DFT results

| formula | space group | theory | result |
|---|---|---|---|
| K2 Sr1 Te4 U1 | P2/m | r2SCAN+rVV10 | cell volume V 300.5 Å³; number of atoms in the cell 8 |
| Mn2 O4 Zn1 | I41/amd | r2SCAN+U | cell volume V 303.2 Å³; number of atoms in the cell 28 |
| tetragonal Ru2Si3 | - | r²SCAN | cell volume V 274.8 Å³; number of atoms in the cell 20 |
| SrGa6Al6O19 | P63/mmc | r²SCAN | cell volume V (64 atoms) 627.2 Å³ |
| Ag1 Au2 Ni2 Sn1 | Imm2 | PET-OMat-S (machine-learned potential) | cell volume V (Z = 2) 203.8 Å³ |
| Ag6CuF12 | R-3 | r²SCAN | cell volume V (hexagonal axes) 807.7 Å³; number of formula units Z 3 |
| Ni1 Pd1 Zn2 | P4/mmm | GGA-PBEsol | cell volume V 50.69 Å³; number of formula units Z 1 |
| Cd4SSe3 | Pmm2 | Stillinger-Weber (force field) | cell volume V 215.6 Å³; number of formula units Z 1; volume per atom 26.95 Å³ |
| ordered Sn0.5Ge0.5O2 | P2/c | r²SCAN | cell volume V (12 atoms) 125.2 Å³ |
| Li2 Sb1 | P-62c | r²SCAN | cell volume V (Z = 6) 357.5 Å³; volume per atom 19.86 Å³ |
| hcp Fe | - | SevenNet-0 (machine-learned potential) | cell volume V 20.51 Å³; number of atoms in the cell 2 |
| ordered In0.5Ga0.5Se | P3m1 | PBEsol+D3(BJ) | cell volume V 404.5 Å³; number of atoms in the cell 16 |
| F4 La1 Tl1 | P4/mmm | TM | cell volume V 108.6 Å³; number of atoms in the cell 6; volume per atom 18.09 Å³ |
| Li2SrPH | Cmcm | r²SCAN | cell volume V 324.6 Å³; number of atoms in the cell 20 |
| Co8 Cu1 Ni1 Pd1 | Cm | PET-OMat-S (machine-learned potential) | cell volume V (22 atoms) 250.7 Å³ |
| Ge1 N2 O1 Si1 | Cc | r²SCAN | cell volume V 256.3 Å³; number of atoms in the cell 20; volume per atom 12.82 Å³ |